SrYMn2O6 (space group Pmn21) by r2SCAN+U -> DOS(EF) 0.14 per eV per atom